Formula & Space group & Theory & Remark & Result \\
\hline
orthorhombic V48Ga15BC16 & Fmm2 & r2SCAN meta-GGA & - & cell volume 3795 Å³; number of formula units Z 4 \\
Co2H3 & C2/m & r2SCAN meta-GGA & - & unit cell volume (10 atoms) 60.70 Å³ \\
orthorhombic BaPt2Ga5 & Immm & r2SCAN meta-GGA & - & volume of the unit cell (16 atoms) 318.7 Å³ \\
tetragonal Th2Pt2PbSn & P-4m2 & r²SCAN+rVV10 & - & cell volume V (6 atoms) 157.3 Å³ \\
hexagonal Au2AgSb & P-6m2 & GGA-PBE & - & unit cell volume (Z = 1) 81.15 Å³ \\
tetragonal BaZrN2 & P4/nmm & DFT-LDA & - & cell volume V (8 atoms) 139.0 Å³ \\
orthorhombic CsHgZn3As3 & Pmm2 & GGA-PBEsol & - & unit-cell volume 190.5 Å³; number of atoms in the cell 8 \\
orthorhombic TiNbO4 & Imm2 & SevenNet-l3i5 (machine-learned potential) & - & unit-cell volume 222.7 Å³; number of formula units Z 2 \\
hexagonal Bi2Ge3O9 & P6_3/m & r²SCAN+D3(BJ) & - & conventional cell volume 412.9 Å³; number of atoms in the cell 28 \\
monoclinic Sn2Sb2Te4Se & Cm & HSE06 hybrid DFT & - & cell volume V 588.4 Å³; number of atoms in the cell 18 \\
Co2Pt3 & Fmmm & r2SCAN meta-GGA & - & volume of the conventional unit cell 275.0 Å³; number of formula units Z 4; volume per atom 13.75 Å³ \\
orthorhombic Nb5Sn & Cmmm & HSE06 hybrid DFT & - & conventional cell volume (12 atoms) 219.9 Å³ \\
POCl2F & P21/c & r²SCAN+rVV10 & - & cell volume (Z = 4) 412.8 Å³; volume per atom 20.64 Å³ \\
cubic VFe2Al & Fm-3m & GGA-PBEsol & - & unit-cell volume 179.4 Å³; number of formula units Z 4 \\
orthorhombic Y12Cu5In & Immm & r2SCAN meta-GGA & - & unit cell volume (36 atoms) 935.6 Å³ \\
tetragonal LaCo2B2 & I4/mmm & r2SCAN meta-GGA & - & volume of the unit cell 131.7 Å³; number of formula units Z 2 \\
rhombohedral Sc2BiRuO6 & R3 & MACE-MPA-0 (machine-learned potential) & - & unit cell volume (hexagonal axes, Z = 3) 381.3 Å³ \\
cubic Cr4PdGaS8 & F-43m & PET-OMat-S (machine-learned potential) & - & conventional cell volume (56 atoms) 1007 Å³ \\
orthorhombic RbFeZrS3 & Cmcm & r2SCAN meta-GGA & - & conventional cell volume 551.8 Å³; number of formula units Z 4 \\
trigonal barium metatantalate (BaTa2O6) & P-31m & MS2 & - & conventional cell volume 141.4 Å³; number of atoms in the cell 9; volume per atom 15.72 Å³ \\
monoclinic CsPdBr3 & C2/m & HSE06 hybrid DFT & - & volume of the conventional unit cell (20 atoms) 796.8 Å³; volume per atom 39.84 Å³ \\
monoclinic B3As2PO12 & C2 & r2SCAN meta-GGA & - & unit cell volume 363.2 Å³; number of atoms in the cell 36; volume per atom 10.09 Å³ \\
rhombohedral Cs10Si4Te3 & R3m & r²SCAN+rVV10 & - & cell volume V (hexagonal axes, 51 atoms) 2349 Å³ \\
WMo3S7Se & P3m1 & GFN1-xTB (tight binding) & doubtful: it relaxed to a cell whose proportions differ from the given one's by over 8% & unit cell volume 213.1 Å³; number of formula units Z 1 \\
monoclinic CH5NO2 & Pc & HSE06+D3(BJ) & - & conventional cell volume 161.8 Å³; number of formula units Z 2 \\
trigonal CoNi3Cu2 & P-3m1 & r2SCAN meta-GGA & - & volume of the conventional unit cell (Z = 2) 130.7 Å³ \\
orthorhombic silicon(IV) oxide (SiO2) & Fddd & r2SCAN meta-GGA & - & unit cell volume (48 atoms) 655.4 Å³ \\
cubic trizirconium tetranitride & - & PBE0 & - & cell volume V (Z = 4) 306.3 Å³ \\
rhombohedral ferric fluoride & R-3c & r²SCAN+U & - & conventional cell volume (hexagonal axes, Z = 6) 307.4 Å³; volume per atom 12.81 Å³ \\
Rb2Sn2AsBi & P3m1 & TM & - & conventional cell volume (Z = 1) 217.5 Å³ \\
ω-tungsten diboride & - & GGA-PBEsol & - & unit cell volume (Z = 4) 108.7 Å³ \\
antifluorite diberyllium carbide & - & PET-OMAD-S+D3(BJ) (machine-learned potential) & - & volume of the unit cell (Z = 4) 78.02 Å³ \\